Computed values

Compound, Space group, Case, Method, Remark, Result, expt.
NbRhIn, "Immm, No. 71", -, r2SCAN, -, reflectance at 450 nm 57 %; reflectance at 550 nm 58 %; reflectance at 633 nm 59 %; reflectance at 650 nm 60 %, -
Ca5Pb3, "P63mc, No. 186", -, r2SCAN, -, formation energy per atom -0.69 eV atom⁻¹, -
Sc2SbSe(001) slab, "Pnma, No. 62", slab thickness = 20.2 Å, r2SCAN+SOC, doubtful: it includes the strain energy of another functional's geometry, surface energy σ 1.34 J m⁻², -
Y2CoSn6, "Cmmm, No. 65", -, r2SCAN, -, formation energy per atom -0.41 eV atom⁻¹, -
Cu2SiS2Te, Imm2, -, PBE0-1/3, -, theoretical band gap 2.81 eV, -
Ca2CuGa3Ge4, "P-4m2, No. 115", -, r2SCAN, -, Ca 3d projected DOS at the Fermi level (states/eV per Ca atom) 0.13; Cu 3d projected DOS at the Fermi level (states/eV per Cu atom) 0.072; Ga 4s projected DOS at the Fermi level (states/eV per Ga atom) 0.062; Ga 4p projected DOS at the Fermi level (states/eV per Ga atom) 0.12; Ge 4s projected DOS at the Fermi level (states/eV per Ge atom) 0.049; Ge 4p projected DOS at the Fermi level (states/eV per Ge atom) 0.23, -
LaNiAuSn2, "P4/nmm, No. 129", -, r2SCAN, -, La 5d projected DOS at the Fermi level (states/eV per La atom) 0.51; La 4f projected DOS at the Fermi level (states/eV per La atom) 0.092; Ni 3d projected DOS at the Fermi level (states/eV per Ni atom) 0.36; Au 5d projected DOS at the Fermi level (states/eV per Au atom) 0.079; Sn 5s projected DOS at the Fermi level (states/eV per Sn atom) 0.036; Sn 5p projected DOS at the Fermi level (states/eV per Sn atom) 0.28, -
Ta2Si, "Pnma, No. 62", "titanium on the tantalum site (Ti_Ta) (10-fold site), substituted fraction x = 1/16", PBEsol, -, energy of substitution -0.46 eV, -
Co (0001) on top of rock salt-structured MgO (001), -, -, r2SCAN+rVV10, this method failed a lab check: a work of adhesion's change between two substrates, work of separation 0.970 J m⁻²; work of adhesion Wad (at most 2γ_metal) 0.974 J m⁻²; contact angle 128 deg, -
In3Ga8Sn, "P3m1, No. 156", -, r2SCAN, -, In 5s projected DOS at the Fermi level (states/eV per In atom) 0.14; In 5p projected DOS at the Fermi level (states/eV per In atom) 0.23; Ga 4s projected DOS at the Fermi level (states/eV per Ga atom) 0.099; Ga 4p projected DOS at the Fermi level (states/eV per Ga atom) 0.26; Sn 5s projected DOS at the Fermi level (states/eV per Sn atom) 0.080; Sn 5p projected DOS at the Fermi level (states/eV per Sn atom) 0.36, -
Sr4PtAg3, "Pmm2, No. 25", -, r2SCAN, -, NN Ag–Ag separation 2.85 Å; Pt–Ag nearest-neighbor distance 2.87 Å; Sr–Pt nearest-neighbor distance 3.17 Å; Sr–Ag nearest-neighbor distance 3.23 Å, -
Sc2Pt2Bi, "P4/mbm, No. 127", -, r2SCAN, -, reflectance at 450 nm 53 %; reflectance at 550 nm 60 %; reflectance at 633 nm 66 %; reflectance at 650 nm 67 %, -
Sn4AsSe3, "I4/mmm, No. 139", -, r2SCAN+rVV10, -, absorptive part of the interband relative permittivity at 3 eV 18; absorptive part of the interband relative permittivity at 5 eV 4.1, -
Ir4SiGe, P21/c, 2 + 2 superlattice, r2SCAN, -, density of states within about 0.4 eV of the Fermi energy 0.482 states/eV per atom, -
MgP2(101) slab, "P43212, No. 96", MgP termination above P, r2SCAN, -, mean in-plane tensile surface stress 0.9 N/m, -
Ti4V2Si3C3, "C2/c, No. 15", -, r2SCAN, -, mean net atomic charge of Ti from Bader analysis 1.53 e; mean net atomic charge of V from Bader analysis 1.26 e; mean net atomic charge of Si from Bader analysis -0.99 e; mean net atomic charge of C from Bader analysis -1.89 e, -
SrYO2, P21/m, -, r2SCAN, the magnetic order is undecided, net spin moment 0.02 μ_B/atom, -
RhInGa3, "P1, No. 1", -, r2SCAN, -, Rh 4d projected DOS at the Fermi level (states/eV per Rh atom) 0.32; In 5s projected DOS at the Fermi level (states/eV per In atom) 0.046; In 5p projected DOS at the Fermi level (states/eV per In atom) 0.25; Ga 4s projected DOS at the Fermi level (states/eV per Ga atom) 0.041; Ga 4p projected DOS at the Fermi level (states/eV per Ga atom) 0.24, -
ZrCuAgZn, "F-43m, No. 216", -, r2SCAN, -, mean Bader atomic volume of zirconium 14.2 Å³; mean Bader atomic volume of copper 16.2 Å³; mean Bader atomic volume of silver 19.6 Å³; mean Bader atomic volume of zinc 14.8 Å³, -
Mg2FeTaO6, "R3, No. 146", -, r2SCAN+U, -, in-plane (ab) hole effective mass 3.7 m_0; hole effective mass along [001] 7.3 m_0, -
Mn(BH4)2, "I41/acd, No. 142", -, r2SCAN, -, B0 31 GPa, -
CuZr2N, "R3m, No. 160", -, r2SCAN, -, formation energy per atom -0.90 eV atom⁻¹, -
Cs2IrF5, "P4/mmm, No. 123", -, PBEsol, -, B0 24 GPa, -
"F-43m GaAs(100) on F-43m AlAs(100), fit 2", -, -, r2SCAN+rVV10 with HSE06 band edges, -, band offset VBM(GaAs) − VBM(AlAs) 0.62 eV, "the interface of GaAs with AlAs: valence band offset = 0.46 eV (in size, photoemission)"
ordered Al2Se1.5S1.5, "Cm, No. 8", -, LDA, doubtful: it includes the strain energy of another functional's geometry, formation energy per atom -1.00 eV atom⁻¹, -
LaTaN3, C2/m, -, r2SCAN, -, volume per atom 15.9 A^3/atom, -
LaThNi2, "P21/m, No. 11", -, r2SCAN, -, CIELAB lightness L* 80; a* (CIELAB colour) -1; CIE b* 1; C* 2, -
spinel CoRh2O4(100) slab, -, slab: large, RPBE, -, RPBE adsorption energy of OH -0.34 eV, -
"hexagonal TaS2 (0001) on cubic BaSnO3 (110), fit 2", -, -, r2SCAN+rVV10 with HSE06 band edges, this method failed a lab check: a barrier's change between two metals on one substrate, n-type Schottky barrier height -0.400 eV; p-type Schottky barrier height 2.98 eV, -
CsKCoH3, P3m1, -, r2SCAN, -, site magnetic moment (max.) 1.77 μB; net magnetization 0.09 T; magnitude of the spin polarization at the Fermi level 33 %, -
EuZn2P2, P-3m1, -, r2SCAN, -, solar absorptivity of the opaque material 67 %; luminous transmittance of a 10 nm thick film 46 %; spectral width of the hyperbolic regime 0.00 eV; mean interband ε″ (800–2500 nm) 4.8, -
MgSc2I6, C2/m, -, r2SCAN+rVV10 shifted to the HSE06 gap, -, static index of refraction (electronic only) 3.30; high-frequency dielectric constant ε∞ 10.9; RI at 589 nm 2.33; birefringence Δn at long wavelengths 2.151; refractive-index anisotropy at 589 nm 1.225; direct absorption edge (α = 1 μm⁻¹) 0.47 eV, -